Simulation summary

1. Sc2Al in P63/mmc: rev-vdW-DF2 cell volume 125.5 Å³, number of formula units Z 2
2. SbTe2 in C2/m: r2SCAN meta-GGA cell volume (12 atoms) 399.6 Å³
3. h-BN in P63/mmc: r2SCAN+rVV10 cell volume 35.28 Å³, number of formula units Z 2
4. In4Se3S in P1: SevenNet-0+D3(BJ) (machine-learned potential) (remark: doubtful: it relaxed to a cell whose proportions differ from the given one's by over 8%) cell volume (8 atoms) 201.5 Å³, volume per atom 25.19 Å³
5. SrHg in Pm-3m: DFT-LDA cell volume (2 atoms) 57.68 Å³
6. Rb2TlAs in P21/m: r2SCAN+rVV10 cell volume (Z = 2) 309.0 Å³, volume per atom 38.63 Å³
7. Ga2SbP in I-42d: HSE06 hybrid DFT cell volume 387.9 Å³, number of formula units Z 4
8. HAsO2 in Pc: r2SCAN+D4 cell volume 103.3 Å³, number of formula units Z 2
9. HgIn2GaSnP5 in C2221: r2SCAN+rVV10 cell volume (40 atoms) 966.0 Å³
10. RbNaZnO2 in C2/c: r2SCAN meta-GGA cell volume (20 atoms) 313.6 Å³
11. LuSc2InN4 in P4/mmm: PET-MAD-S 1.6 (machine-learned potential) cell volume (Z = 1) 97.13 Å³
12. CaZr4S8 in R-3m: r2SCAN meta-GGA cell volume (hexagonal axes) 923.1 Å³, number of formula units Z 3
13. Y2AuCu in Fm-3m: PET-MAD-S 1.6 (machine-learned potential) cell volume 352.8 Å³, number of formula units Z 4
14. CoNi2ZnN in P4/mmm: r2SCAN meta-GGA cell volume 51.85 Å³, number of atoms in the cell 5, volume per atom 10.37 Å³
15. ScHfNiRh5 in P4/mmm: r2SCAN meta-GGA cell volume 116.2 Å³, number of formula units Z 1, volume per atom 14.53 Å³
16. BaCdGe in Pnma: DFT (PBE) cell volume (Z = 4) 346.4 Å³, volume per atom 28.87 Å³
17. Y2AuZn in P4/mmm: optB86b-vdW cell volume 89.44 Å³, number of formula units Z 1
18. HfZrCu2 in P4mm: DFT-LDA cell volume 63.34 Å³, number of formula units Z 1
19. BaInBO3F2 in P-62c: revPBE cell volume (16 atoms) 235.9 Å³
20. Cu2HgPbSe2Te2 in C2: DFT (PBEsol) cell volume 440.4 Å³, number of atoms in the cell 16
21. Na in Im-3m: LAK cell volume (2 atoms) 74.06 Å³
22. SnSi4Ge5 in Imm2: r2SCAN meta-GGA cell volume 451.6 Å³, number of atoms in the cell 20, volume per atom 22.58 Å³
23. GaAl2P3 in I-4m2: PBEsol+D3(BJ) cell volume (12 atoms) 241.0 Å³, volume per atom 20.08 Å³
24. HfSe2Br2 in C2/m: r2SCAN+D3(BJ)-ATM cell volume 549.1 Å³, number of atoms in the cell 20, volume per atom 27.45 Å³
25. CdAgBi in P63mc: DFT (PBEsol) cell volume (6 atoms) 148.7 Å³
26. LiNbO3-type FeScO3: r2SCAN+U cell volume (hexagonal axes) 326.7 Å³, number of formula units Z 6
27. Sr2LaSbO6 in C2/m: optB88-vdW cell volume 312.6 Å³, number of atoms in the cell 20
28. PbLu2S4 in Pnma: r2SCAN meta-GGA cell volume 658.8 Å³, number of atoms in the cell 28
29. MnP-type RhAs: DFT-LDA cell volume (8 atoms) 120.0 Å³, volume per atom 15.00 Å³
30. Ba3Au8 in C2/m: r2SCAN meta-GGA cell volume (Z = 2) 587.8 Å³
31. Al4N3P in P-6m2: PBE+D3(BJ) cell volume 137.5 Å³, number of formula units Z 1
32. Rh5Ir3 in Pmm2: r2SCAN meta-GGA cell volume 111.2 Å³, number of atoms in the cell 8